With DFT (r2SCAN), we obtain for Na3LiCe2S6 in C2/m a hole effective mass along a of 3.3 m0, a b-axis hole mass mh,b of 3.3 m0 and a hole effective mass mh* normal to the (001) plane of 5.8 m0.
With DFT (r2SCAN), we obtain for YRhO3 in C2/c a hole mass mh at 6 degrees from [101] of 3.7 m0, a b-axis hole mass mh,b of 4.3 m0 and a hole mass mh at 9 degrees from [10−1] of 13 m0.
Calculations on SrMg3SiN4 in I41/a with DFT (r2SCAN) yield a mh (∥ ab) of 2.9 m0 and a hole effective mass along c of 2.0 m0.
With r²SCAN+rVV10, we obtain for Li3YU2Te6 in C2/m a b-axis hole mass mh,b of 9.6 m0, a hole effective mass at 9° from the a axis of 9.9 m0 and a hole eff. mass (9° from ab-plane normal) of 23 m0.
Calculations on LiCuF4 in P2_1/c with DFT (r2SCAN) yield a hole effective mass at 19° from the a axis of 3.4 m0, a hole eff. mass (19° from ab-plane normal) of 5.7 m0 and a b-axis hole mass mh,b of 7.7 m0.
With r²SCAN+rVV10, we obtain for Cs2LaNpSe4 in P-3m1 a mh (∥ ab) of 0.58 m0.
Calculations on CsLaSiS4 in P2_1/m with r²SCAN+rVV10 yield a b-axis hole mass mh,b of 0.37 m0 and a hole effective mass at 2° from the a axis of 8.0 m0.
With DFT (r2SCAN), we obtain for Ni2In-type CaH2 in P63/mmc a mh (∥ ab) of 0.19 m0 and a hole effective mass along c of 2.9 m0.
Calculations on TlPmGeBr6 in P312 with r²SCAN+rVV10 yield a mh (∥ ab) of 1.2 m0 and a hole effective mass along c of 2.1 m0.
Calculations on C41H35FeNP2 in P1 with r²SCAN+rVV10 yield a hole effective mass at 12° from the a axis of 11 m0 and a hole mass mh at 16 degrees from [011] of 36 m0.
Calculations on C18H10Cl2O2 in P-1 with r²SCAN+rVV10 yield a mh* (24° from b*) of 3.1 m0, a hole mass mh at 4 degrees from [011] of 5.3 m0 and a hole effective mass mh* at 13° from the (100) normal of 24 m0.
Calculations on PbNi(SO4)2 in C2/m with r²SCAN+U yield a b-axis hole mass mh,b of 2.8 m0 and a hole effective mass at 3° from the a axis of 3.6 m0.
Calculations on RbLaSiSe4 in P2_1/m with r²SCAN+rVV10 yield a b-axis hole mass mh,b of 0.24 m0, a hole effective mass at 4° from the a axis of 3.6 m0 and a hole eff. mass (4° from ab-plane normal) of 13 m0.
With DFT (r2SCAN), we obtain for CaMg3GeN4 in I4_1/a a mh (∥ ab) of 4.4 m0 and a hole effective mass along c of 7.0 m0.
Calculations on MgFeNpO6 in P-31c with r²SCAN+U yield a mh (∥ ab) of 5.4 m0 and a hole effective mass along c of 4.4 m0.
With r²SCAN+U, we obtain for MnP2O7 in P2_1 a hole effective mass along a of 6.5 m0 and a b-axis hole mass mh,b of 26 m0.
Calculations on C7H16F3NO3S in P-1 with r²SCAN+rVV10 yield a hole mass 2° off the c-axis of 13 m0.
Calculations on EuAsO2I in P21/m with DFT (r2SCAN) yield a b-axis hole mass mh,b of 26 m0.
With DFT (r2SCAN), we obtain for Bi4Ti3O12 in Cc a b-axis hole mass mh,b of 2.5 m0 and a hole effective mass along c of 5.0 m0.
With DFT (r2SCAN), we obtain for AuF3 in R-3c a mh (∥ ab) of 0.27 m0 and a hole effective mass along c of 0.36 m0.
Calculations on Al2Si2O5(OH)4 in Cc with r²SCAN+rVV10 yield a hole effective mass at 2° from the a axis of 9.0 m0 and a b-axis hole mass mh,b of 21 m0.
Calculations on double perovskite NaLaMgWO6 in C2/m with DFT (r2SCAN) yield a b-axis hole mass mh,b of 3.0 m0, a hole mass 11° off the c-axis of 3.6 m0 and a hole effective mass mh* at 11° from the (100) normal of 7.2 m0.
With r²SCAN+U, we obtain for Rb2FeF5 in Pnma a b-axis hole mass mh,b of 25 m0.
With r²SCAN+rVV10, we obtain for C2H12FFeN6O8S2 in C2/c a hole effective mass along c of 5.3 m0, a b-axis hole mass mh,b of 24 m0 and a mh* (⊥ bc plane) of 35 m0.